Calculated properties

| compound | space group | functional | remark | result |
|---|---|---|---|---|
| Ge2Te | Cmcm, No. 63 | r2SCAN+D4 | - | cell volume (Z = 4) 336.2 Å³ |
| HfSe | P63/mmc | r²SCAN | - | cell volume 76.40 Å³; number of formula units Z 2; volume per atom 19.10 Å³ |
| CrRuO4 | P-421m, No. 113 | r2SCAN+U | - | cell volume (Z = 2) 122.5 Å³ |
| La2AsTe | P4/mmm | r2SCAN+D3(BJ) | - | cell volume (Z = 1) 125.8 Å³ |
| CaCuNiP2 | I-4m2 | BLYP | - | cell volume (10 atoms) 158.6 Å³ |
| AgIn3Bi | P21/m, No. 11 | r2SCAN+rVV10 | - | cell volume (Z = 2) 253.5 Å³ |
| FeCd3Se4 | P-42m, No. 111 | GGA-PBEsol | - | cell volume 210.1 Å³; number of formula units Z 1; volume per atom 26.27 Å³ |
| Ti4NH3 | Cmmm, No. 65 | r²SCAN | - | cell volume 147.5 Å³; number of formula units Z 2; volume per atom 9.220 Å³ |
| InV2O5 | Cmcm, No. 63 | r²SCAN | - | cell volume 386.2 Å³; number of formula units Z 4 |
| Ba2Cu5Si4 | C2/m | r²SCAN | - | cell volume 432.1 Å³; number of formula units Z 2; volume per atom 19.64 Å³ |
| NiPdAg2O4 | P2/m, No. 10 | r²SCAN | - | cell volume 100.3 Å³; number of atoms in the cell 8 |
| Nd2(OH)6·3H2O | Pmn21, No. 31 | r2SCAN+rVV10 | - | cell volume 411.2 Å³; number of atoms in the cell 46; volume per atom 8.940 Å³ |
| WCr10 | C2/m, No. 12 | GGA-PBEsol | - | cell volume (Z = 2) 255.5 Å³ |
| Mg2Ta2IBr7 | Cm, No. 8 | HSE06+D3(BJ) | - | cell volume 603.7 Å³; number of atoms in the cell 24 |
| Rb2ClBr | P4/mmm, No. 123 | PET-OMAD-S (machine-learned potential) | - | cell volume 150.9 Å³; number of formula units Z 1 |
| Zr8CN | Fm-3m, No. 225 | SevenNet-l3i5 (machine-learned potential) | - | cell volume 792.9 Å³; number of formula units Z 4 |
| Rh | R-3m, No. 166 | AM05 | - | cell volume (hexagonal axes, 9 atoms) 122.1 Å³ |
| Zr2AgGa | Fm-3m, No. 225 | r2SCAN+rVV10 | - | cell volume 308.3 Å³; number of formula units Z 4; volume per atom 19.27 Å³ |
| cubic SrSnO3 | Pm-3m | GGA-PBEsol | - | cell volume 66.69 Å³; number of formula units Z 1; volume per atom 13.34 Å³ |
| CdIn2Se2Te2 | C2, No. 5 | LDA | - | cell volume (Z = 2) 420.7 Å³ |
| RbCsZn2P2 | P-3m1 | r²SCAN | - | cell volume (6 atoms) 163.3 Å³ |
| WTiC2 | R-3m | LDA | - | cell volume (hexagonal axes) 118.6 Å³; number of atoms in the cell 12; volume per atom 9.880 Å³ |
| CaHOF | Pmn21, No. 31 | LDA | - | cell volume (8 atoms) 92.12 Å³ |
| Pb2AcIBrF5 | C2, No. 5 | r2SCAN+rVV10 | - | cell volume (40 atoms) 797.2 Å³ |
| RhAsS | Pmn21, No. 31 | MACE-MPA-0+D3(BJ) (machine-learned potential) | - | cell volume 100.7 Å³; number of formula units Z 2 |
| α-Y2Si2O7 | - | GGA-PBEsol | - | cell volume (44 atoms) 531.5 Å³; volume per atom 12.08 Å³ |
| LuYSb2 | R-3m, No. 166 | r2SCAN+rVV10 | - | cell volume (hexagonal axes, Z = 3) 343.0 Å³ |
| AgAcPb2Se4 | I4/mmm | r2SCAN+SOC | - | cell volume (Z = 2) 463.1 Å³; volume per atom 28.95 Å³ |
| alpha-CF4 | - | rVV10 | doubtful: two programs disagree under rVV10 | cell volume (Z = 4) 251.2 Å³ |
| Zr15VO32 | P1 | r2SCAN+U | - | cell volume 563.0 Å³; number of atoms in the cell 48; volume per atom 11.73 Å³ |
| Ba2SrSb2 | P-3m1, No. 164 | r2SCAN+rVV10 | - | cell volume 211.2 Å³; number of formula units Z 1 |
| Sc4TiAs5 | I4/m, No. 87 | GGA-PBEsol | - | cell volume (20 atoms) 381.7 Å³ |